KAlSe₂ (potassium aluminum selenide) (space group I4/mcm, #140), +2.4% equibiaxial strain in (001) by DFT-PBEsol (remark: doubtful) -> directionally averaged hole effective mass (harmonic mean) 1.239 m_0
Pb2NbO2(SeO3)2Cl (space group P21), O vacancy, site 2a at 0.33 0.51 0.76 by r²SCAN with HSE06 band edges (remark: further charges may be stable) -> trap level Et − Ev (+2/0) 2.15 eV, trap depth Ec − Et (+2/0) 1.44 eV
SrInAlTe₄ (strontium indium aluminum telluride) (space group P4/nbm, #125), holes by HSE06 with spin–orbit coupling -> S (600 K, doping 1e+18 cm⁻³) 633 μV/K, S (600 K, doping 1e+19 cm⁻³) 435 μV/K, S (600 K, doping 1e+20 cm⁻³) 242 μV/K, S (600 K, doping 1e+21 cm⁻³) 78 μV/K
V4MoSn (space group P4/mmm) by DFT-r2SCAN -> per-atom electron population of the occupied Sn(5p) states 3.0, EF-referenced center of mass of the occupied Sn 5p partial DOS -4.04 eV
Ag₂S (silver sulfide) (space group P2₁2₁2₁, #19), electrons by r²SCAN with spin–orbit coupling (remark: The undoped crystal's own electrons and holes change the coefficient by 10 μV/K or more up to 10¹⁹ per cm³ at 300 K, up to 10¹⁹ at 600 K and up to 10²⁰ at 900 K, and the second set's often at heavier doping and lower temperature too. Those values hang on the overlap, and on giving electrons and holes the same relaxation time. r2SCAN can close a real gap. HSE06 gives these bands a gap of 0.11 eV) -> S (300 K, doping 1e+18 cm⁻³) -60 μV/K, S (300 K, doping 1e+19 cm⁻³) -81 μV/K, S (300 K, doping 1e+20 cm⁻³) -43 μV/K
K₆OS₂ (space group P2₁/c, #14) by r²SCAN+rVV10 -> average Bader charge of K 0.76 e, average Bader charge of O -1.48 e, average Bader charge of S -1.55 e
V2OF5 (space group P1) by r²SCAN+U -> hole effective mass at 5° from the a axis 7.4 m_0
RbLaO₂ (rubidium lanthanum oxide) (space group R3̄m, #166) by DFT-r2SCAN -> computed minimum direct band gap 3.818 eV
Ta₄BS₅ (space group C2/m, #12) by r²SCAN+rVV10 -> bulk modulus B0 100 GPa
Mn-Cu compound MnCu₄ (space group I4/m, #87) by DFT-r2SCAN -> CIELAB lightness 79, a* 0.00, b* (CIELAB color) 1, metric chroma C*ab 1
FrTbO₂ (francium terbium oxide) (space group P6₃/mmc, #194) by DFT-r2SCAN -> electron effective mass mn* (density of states) 1.1 m_0, effective density of states in the conduction band at 300 K 2.9e+19 cm⁻³, energy separation between the two lowest conduction bands 0.34 eV, hole effective mass 1.3 m_0, mh* (DOS) 1.4 m_0, Nv at 300 K 4.4e+19 cm⁻³
Mg-Zr compound Mg₃Zr (space group P4/nmm, #129) by DFT-r2SCAN -> CIELAB lightness 92, a* -2, b* (CIELAB color) 3, metric chroma C*ab 3